Crystal	Space group	System	Method	Remark	Result
Sb2AsP	R3m	-	r²SCAN+rVV10	-	energy above hull 73 meV/atom; cohesive energy 2.98 eV/atom; states at Fermi level 0.07 per eV per atom; unenhanced Sommerfeld coefficient 0.68 mJ/(mol K²); density 5.82 g/cm³; formation energy with spin-orbit coupling 0.070 eV/atom
Ti3Mn	Fm-3m	double counting: fixed, bands: r2scan, kelvin: 600	r²SCAN+DMFT at 600 K with a fixed double counting	-	magnetic ions' share of the states at the poorer edge of the gap by DMFT, taken as 0 if there is no gap or a wide band sets it 0.00 %; electronic heat capacity coefficient by DMFT 23.56 mJ/(mol K²)
Sc4NCl6	Pbam	-	r²SCAN	-	energy above hull 0.0 meV/atom; cohesive energy 4.85 eV/atom; states at Fermi level 0.39 per eV per atom; unenhanced Sommerfeld coefficient 10.2 mJ/(mol K²); density 2.76 g/cm³
Cs2NaErCl6	Fm-3m	-	r²SCAN+rVV10	-	vibrational entropy (50 K) 89 J/(mol K); vibrational entropy (100 K) 197 J/(mol K); vibrational entropy (200 K) 343 J/(mol K); vibrational entropy (298 K) 437 J/(mol K); vibrational entropy (600 K) 607 J/(mol K); vibrational entropy (1000 K) 734 J/(mol K)
ScHfCoZn	P4mm	(110) surface, 9.0 Å film	PBEsol+DMFT	-	electronic heat capacity coefficient γ 10.652 mJ/(mol K²)
CoGa3	P42/mnm	-	r²SCAN	-	heat capacity at constant pressure at 300 K 95.6 J/(mol K); specific heat at 300 K 0.356 J/(g K); electrons part of heat capacity 0.8 J/(mol K)
Cu5Ge2	R3m	-	r²SCAN	-	energy above hull 88 meV/atom; cohesive energy 3.80 eV/atom; states at Fermi level 0.30 per eV per atom; unenhanced Sommerfeld coefficient 4.90 mJ/(mol K²); density 8.23 g/cm³
AlIn3P4	Cm	-	r²SCAN	-	mean linear thermal expansion coefficient at 300 K 3.915 10⁻⁶/K; mean Grüneisen parameter at 300 K 0.569; heat capacity at constant pressure at 300 K 177.20 J/(mol K); entropy at 298.15 K 232.00 J/(mol K)
ZnIn2SnO6	Pcca	-	PET-MAD, harmonic, on a structure that the potential relaxed and DFT didn't	-	ratio of the lowest phonon gap's upper edge to its lower (1 if there is no gap) by a learned potential 1; zero-point energy by a learned potential 62.2 meV per atom; vibrational entropy at 298 K by a learned potential 202 J/(mol K)
FeSn(PO4)2	P21/m	-	r²SCAN+U	-	vibrational entropy (50 K) 11 J/(mol K); vibrational entropy (100 K) 47 J/(mol K); vibrational entropy (200 K) 126 J/(mol K); vibrational entropy (298 K) 196 J/(mol K); vibrational entropy (600 K) 356 J/(mol K); vibrational entropy (1000 K) 496 J/(mol K)
MoCoB3	Cmcm	-	r²SCAN	-	energy above hull 71 meV/atom; cohesive energy 6.10 eV/atom; states at Fermi level 0.33 per eV per atom; unenhanced Sommerfeld coefficient 3.90 mJ/(mol K²); density 7.49 g/cm³
AgNpI6	C2/m	-	r²SCAN+rVV10	-	cohesive energy 2.83 eV/atom; states at Fermi level 0.25 per eV per atom; unenhanced Sommerfeld coefficient 4.64 mJ/(mol K²); density 5.82 g/cm³; formation energy with spin-orbit coupling -0.722 eV/atom
TiCrB4	P6/mmm	-	r²SCAN	-	energy above hull 14 meV/atom; cohesive energy 6.21 eV/atom; states at Fermi level 0.29 per eV per atom; unenhanced Sommerfeld coefficient 4.02 mJ/(mol K²); density 4.85 g/cm³
glassy Zr62Ni21Cu17	-	-	r²SCAN	a learned potential made the glass	states at Fermi level 0.94 per eV per atom; bare Sommerfeld coefficient 2.6 ×10⁻⁴ k_B/K per atom
Zr3TiCu2Au6	I4mm	-	PBEsol+DMFT	-	electronic heat capacity coefficient γ 28.40 mJ/(mol K²)
CmCrPo2O	C2/m	-	r²SCAN	-	energy above hull 108 meV/atom; cohesive energy 4.36 eV/atom; states at Fermi level 0.29 per eV per atom; unenhanced Sommerfeld coefficient 0.82 ×10⁻⁴ k_B/K per atom; density 10.14 g/cm³; net moment 0.00 μB per formula unit